Task: estimate the r2SCAN result for Mg3NbPd4 (P4/mmm).
Answer: real part of the relative permittivity at 633 nm -7.2 and imaginary part of the dielectric function at 633 nm 15

Q: What does r2SCAN give for CaMgZnIn (F-43m)?
A: The real part of the relative permittivity at 633 nm is -21 and the imaginary part of the dielectric function at 633 nm is 17.

Q: What does r2SCAN give for LaY2Au3 (P4/mmm)?
A: The real part of the relative permittivity at 633 nm is -4.2 and the imaginary part of the dielectric function at 633 nm is 10.

Q: What does r2SCAN give for MnNb<sub>4</sub>S<sub>8</sub> (P6<sub>3</sub>/mmc)?
A: The real part of the relative permittivity at 633 nm is 12 and the imaginary part of the dielectric function at 633 nm is 5.5.

Q: What does r2SCAN+rVV10 give for LaZnSb (P3m1)?
A: The real part of the relative permittivity at 633 nm is 4.4 and the imaginary part of the dielectric function at 633 nm is 18.

Q: What does r2SCAN give for Cu<sub>2</sub>Au<sub>3</sub>Ga<sub>2</sub> (C2/m)?
A: The real part of the relative permittivity at 633 nm is -19 and the imaginary part of the dielectric function at 633 nm is 17.